Simulation summary

| Crystal | Space group | Case | Method | Remark | Result |
|---|---|---|---|---|---|
| Ca₂SSe | No. 166 | (0001) in-plane biaxial strain of +1.5%, no out-of-plane cell relaxation | rSCAN | - | calculated Eg (direct) 3.423 eV |
| RbCdMnCl5 | C2/c | - | HSE06 | - | calculated bandgap energy 4.52 eV |
| Ru₂GaB | No. 63 | - | r2SCAN | - | DOS at the Fermi level 0.31 per eV per atom |
| Bi₃IrO₆ (321) surface | No. 206 | - | r2SCAN | may be polar | γ_surf 0.27 J/m^2 |
| Ti₂AuSn | No. 123 | - | r2SCAN | - | modulus of rigidity 65.0 GPa; Young's modulus E 167 GPa; Poisson's ratio ν 0.28; calculated density 9.48 g cm⁻³; bulk modulus of elasticity 128 GPa; AU 0.56 |
| NaYGeO4 | Pnma | (101) surface, ending in half a plane of Na over 3 O, from the bulk band edges | HSE06 | - | surface electron affinity (EA) 0.75 eV |
| Fe₂HCl₆ | No. 2 | - | r2SCAN+U+rVV10 | - | mean atomic volume 24.2 Å^3/atom |
| Ta₃W₂Ru | No. 123 | - | PET-OMat-S (machine-learned potential) | - | mean atomic volume 16.7 Å^3/atom |
| amorphous Al₀.₅₅Si₀.₄₅O₀.₈₂₇N₀.₅₉₉ | - | - | r2SCAN+rVV10 | a learned potential made the glass | Cahill–Pohl κ_min at 300 K 1.5 W/m-K; Cahill-Pohl minimum thermal conductivity at high temperature 2.0 W/m-K; longitudinal sound velocity 8.64 km/s; shear sound velocity 4.89 km/s |
| Ag5Zn4Al | P4/mmm | (110) surface | r2SCAN | - | vacuum work function 4.64 eV |
| Cu2ZnSnTe3Se | Cm | - | r2SCAN+rVV10 | - | zz component of the Cu electric-field-gradient tensor in its principal axis system -1.05 ×10²¹ V/m²; EFG asymmetry parameter η at the Cu site 0.27; magnitude of the Cu quadrupole coupling constant 5.58 MHz; highest Cu NQR frequency 2.82 MHz; zz component of the Zn electric-field-gradient tensor in its principal axis system -0.68 ×10²¹ V/m²; EFG asymmetry parameter η at the Zn site 0.27 |
| SrYPt₂ | No. 59 | - | r2SCAN | - | formation energy from the elements -1.12 eV per atom |